WMoCSi in No. 156 | PBEsol | volume 12.3 Å³ per atom
RuIr in No. 166, (11-20) surface plane, d_slab = 4.0 Å | PBEsol | density of states within about 0.2 eV of the Fermi level 1.233 states/eV per atom